Simulation summary

The Mn$_\text{Sr}$ defect in Sr$_3$P$_6$O$_6$N$_8$ in No. 147 (site 2d, (x, y, z) = (1/3, 2/3, 0.12), μ$_i$ set by the compound's decomposition phases) was studied in r²SCAN with HSE06 band edges (remark: further charges may be stable), where its formation energy (charge +2, Fermi level at VBM) equals 3.23 eV, its formation energy (charge +1, Fermi level at VBM) equals 3.19 eV, its formation energy (charge 0, Fermi level at VBM) equals 2.90 eV, its formation energy (charge -1, Fermi level at VBM) equals 7.53 eV, its formation energy (charge -2, Fermi level at VBM) equals 12.04 eV and its formation energy (charge -3, Fermi level at VBM) equals 17.07 eV.